compound, symmetry, system, method, result
(0 1 1) orthorhombic Dy3Cu4Sn4 surface, Immm, -, RPBE, C adsorption energy (RPBE) 3.15 eV
PrNiGa, Pnma, (101) surface, RPBE, C adsorption energy (RPBE) 2.21 eV; CH3 adsorption energy (RPBE) 0.55 eV; ΔE_C* − ΔE_CH3* from RPBE 1.66 eV